Computed values

Q: What does r2SCAN+rVV10, quasi-harmonic to first order give for Sn4Bi2Se7 (C2/m, monoclinic)?
A: The αV BT (300 K, r²SCAN) is 2.27 MPa/K, the average Grüneisen parameter at 300 K (r2SCAN) is 1.58 and the mean linear thermal expansion coefficient at 300 K from r2SCAN is 20.1 ×10⁻⁶ K⁻¹.